Q: What does r²SCAN+U give for the alpha-nickel molybdate(11-1) surface (terminated by 2 O over O)?
A: The onset of empty surface states below the bulk CB edge is 0.55 eV and the scalar surface stress ½ Tr f (positive if tensile) is 0.8 N/m.

Task: estimate the PBEsol result for ZrHfC (Pmn2₁, no. 31) (on the lattice of HfTiC) (remark: doubtful: two programs disagree under PBEsol).
Answer: free-carrier plasma energy averaged over all directions 4.580 eV

Q: What does r2SCAN give for FePd6Cu5 (Cmmm)?
A: The density of states at the Fermi energy is 0.30 per eV per atom.

Task: estimate the PBEsol result for the (11-20) surface of Cd3STe2 (P3m1) (4.4 Å film).
Answer: surface energy σ 0.22 J/m^2